## Ti2Pd9Bi (space group P4/mmm)
r2SCAN results
crystal density: 11.20 g/cc
decomposition energy ΔEd (compound minus competing phases): 13 meV per atom
crystal binding energy relative to isolated atoms: 4.55 eV per atom
density of states at the Fermi level: 0.42 per eV per atom

## MgMn2GaO6 (space group P1), at 600 K
r²SCAN+U results
cubic anharmonic force as a percentage of the harmonic force at classical thermal displacements: 21
percent of heat-carrying phonon scattering due to four-phonon processes: 7
percentage contribution of tunneling to thermal conductivity: 13

## Ta2W3 (space group No. 166), ε_[0001] = -1.5%, uniaxial
r2SCAN results
volume: 16.6 Å³/atom

## Y3Sn4 (space group No. 63)
r2SCAN results
density of states N(E) averaged over approximately EF ± 0.4 eV: 0.359 states/eV per atom

## SrMnWO6 (space group No. 149)
PBEsol results
single-crystal elastic constant C44: 40.59 GPa
maximum atom-resolved spin moment: 2.704 μB
ν_VRH: 0.310
polycrystalline longitudinal sound velocity: 5.356 km/s
transverse elastic wave velocity in the polycrystal: 2.813 km/s
ΘD (elastic): 396.2 K

## Mg3Pd4As (space group No. 166)
r2SCAN results
bare Drude plasma energy: 4.66 eV
lowest principal unscreened plasma frequency: 3.77 eV
lowest plasmon energy: 15.38 eV
localised surface plasmon Q factor (−ε1/ε2) for 633 nm light: 0.30
solar energy absorption of an opaque layer: 38 %
visible transmittance T_vis at a film thickness of 10 nm: 34 %

## CdYAsSe (space group No. 160)
HSE06 results
computed band gap: 1.72 eV

## Ni3PtO6 (space group No. 146)
r²SCAN+U results
μ_0M_s: 0.47 T
spin polarisation P(EF): 100 %

## LaCuGa (space group No. 194)
HSE06 results
density of states N(E) averaged over approximately EF ± 0.2 eV: 0.977 states/eV per atom

## C14H10ClNO2 (space group No. 2)
r²SCAN+rVV10 results
energy above the convex hull: 255 meV per atom
crystal binding energy relative to isolated atoms: 5.26 eV per atom
crystal density: 1.53 g/cc

## Li4Ag3Se (space group No. 63), (021) surface
r2SCAN results
surface energy per unit area: 0.62 J/m²

## CePd6Bi (space group No. 123)
r2SCAN results
average interband dielectric loss factor ε″ over the 800–2500 nm band: 40